First-principles data

film of PdSn3 on AlGaN2 (000-1) | r2SCAN with HSE06 band edges (remark: this method failed its lab check) | n-type Schottky barrier height: 2.47 eV | p-type Schottky barrier height: 1.72 eV
AgMg2AlS4 in I-42m, no. 121, p-type conduction | r2SCAN + spin-orbit coupling | peak relaxation-time-normalized power factor at 300 K: 18 ×10¹⁰ W/(m K² s) | peak relaxation-time-normalized power factor at 600 K: 28 ×10¹⁰ W/(m K² s) | peak relaxation-time-normalized power factor at 900 K: 32 ×10¹⁰ W/(m K² s)
La6CoPd2 in P21/c, no. 14 | DFT (r2SCAN) | on-site magnetic moment m_Co: 0.13 Bohr magnetons
VSb3Se8 in R-3m, no. 166, 300 K | r2SCAN+rVV10 | median group velocity of heat-carrying phonons along the direction of lowest thermal conductivity: 1.2 km/s | median lifetime of the phonons responsible for heat conduction along the hardest heat-flow direction: 66 ps
Ca2RhPuO6 in P21/c, no. 14 | r2SCAN+U | magnetic moment: 0.30 Bohr magnetons per atom
CuIn3Sb2Te2 in P-4m2, -3% uniaxial strain along [100] | DFT (r2SCAN) | lowest optical phonon frequency at Γ (imaginary shown as negative): 34.83 cm-1
PbSeS in P21212, no. 18, 2/2 SL | DFT (r2SCAN) | strong-absorption onset (α = 10 μm⁻¹): 1.364 eV | optical reflectivity at a wavelength of 589 nm: 29.52 % | real part of the complex refractive index at 589 nm: 3.208 | optical constant k at λ = 589 nm: 0.708 | real part of the complex refractive index at 193 nm: 1.446 | optical constant k at λ = 193 nm: 1.822
Hf2V3Si4 in P21/c, no. 14 | DFT (r2SCAN) | total DOS at the Fermi energy calculated with SOC: 0.46 per eV per atom | E_coh (SOC): 5.75 eV atom⁻¹
Pt5In in P-62m, no. 189 | DFT-PBEsol | lowest optical phonon frequency at Γ (imaginary shown as negative): 61.42 cm-1
ordered In0.4Al0.6Sb in I-4m2, no. 119 | r2SCAN+rVV10 | heat of formation: -0.22 eV atom⁻¹
Ba2MgAsP in Cmc21, no. 36 | r2SCAN + spin-orbit coupling | r2SCAN+SOC band gap: 1.27 eV
La3PSe2 in Immm, no. 71 | r2SCAN+rVV10 | volume: 27.9 A^3/atom